Simulation summary

Crystal	Space group	Method	Remark	Result
trigonal CoCs$_2$SeSF	P3m1	DFT-r2SCAN	-	conventional cell volume 139.6 Å³; number of atoms in the cell 6
YGaO2Se	P4mm	DFT-HSE06	-	conventional cell volume 81.58 Å³; number of atoms in the cell 5
hexagonal Mg-In compound Mg$_7$In	P$\bar{6}$m2	DFT-r2SCAN	-	conventional cell volume 179.5 Å³; number of atoms in the cell 8; volume per atom 22.44 Å³
tetragonal Mg-Pd-Cu compound MgPd$_4$Cu$_3$	P4/mmm	DFT-r2SCAN	-	conventional cell volume (8 atoms) 109.6 Å³
tetragonal Au$_2$ZnSiTe$_4$	P$\bar{4}$	DFT-HSE06	-	conventional cell volume (Z = 1) 316.1 Å³
rhombohedral zinc molybdenum oxide ZnMoO$_3$	R3c	PET-OMat-S (machine-learned potential)	-	conventional cell volume (hexagonal axes) 345.3 Å³; number of formula units Z 6
cubic Sr$_6$Sb$_2$ON	Fm$\bar{3}$m	r²SCAN+rVV10	-	conventional cell volume (40 atoms) 1071 Å³
cubic lithium indium silicide LiInSi	F$\bar{4}$3m	DFT (LDA)	-	conventional cell volume (Z = 4) 229.8 Å³
cubic lithium sulfide	-	DFT-PBEsol	-	conventional cell volume (12 atoms) 180.9 Å³
trigonal Cd$_2$SeTe	P3m1	revTPSS	-	conventional cell volume 128.4 Å³; number of formula units Z 1; volume per atom 32.10 Å³
AuAgSb	P4/nmm	DFT-PBEsol	-	conventional cell volume (Z = 2) 124.1 Å³
orthorhombic Cd-Pt-Ag-Au compound CdPtAgAu$_5$	Immm	DFT-r2SCAN	-	conventional cell volume 277.8 Å³; number of formula units Z 2
trigonal Fe-Ir-Al compound FeIr$_3$Al$_2$	P$\bar{3}$m1	DFT-PBEsol	-	conventional cell volume 79.84 Å³; number of atoms in the cell 6
Pb2MnO4	P-421c	DFT-PBEsol	-	conventional cell volume 833.8 Å³; number of formula units Z 8; volume per atom 14.89 Å³
tetragonal Cu-Cd-In compound CuCdIn$_4$	P4/mcc	r²SCAN+rVV10	-	conventional cell volume (Z = 2) 260.6 Å³; volume per atom 21.72 Å³
tetragonal zirconium silicate	P$\bar{4}$2$_1$m	DFT-PBEsol	-	conventional cell volume (Z = 2) 122.0 Å³; volume per atom 10.17 Å³
monoclinic germanium carbide	Cm	DFT-PBEsol	-	conventional cell volume 195.8 Å³; number of formula units Z 8
orthorhombic cadmium ferrite	Imma	DFT-HSE06	-	conventional cell volume (Z = 4) 326.0 Å³
orthorhombic potassium copper scandium selenide KCuScSe$_3$	Cmcm	r²SCAN+rVV10	-	conventional cell volume 568.6 Å³; number of formula units Z 4
hexagonal zirconium cobalt boride ZrCo$_3$B$_2$	P6/mmm	DFT-PBE	-	conventional cell volume (Z = 1) 62.04 Å³
tetragonal La-Zn-Al-Ga compound La$_6$Zn$_4$AlGa	I4/mmm	r²SCAN+SOC	-	conventional cell volume 641.7 Å³; number of atoms in the cell 24; volume per atom 26.74 Å³
orthorhombic Re-Ir compound ReIr$_5$	Cmmm	DFT-PBEsol	doubtful: it relaxed to a cell whose proportions differ from the given one's by over 8%	conventional cell volume (Z = 2) 169.3 Å³
cubic hafnium zirconium carbide Hf$_3$ZrC	Pm$\bar{3}$m	MACE-MPA-0 (machine-learned potential)	-	conventional cell volume (5 atoms) 94.84 Å³
rhombohedral Al$_3$BAs$_4$	R3m	DFT-PBEsol	-	conventional cell volume (hexagonal axes, Z = 3) 494.8 Å³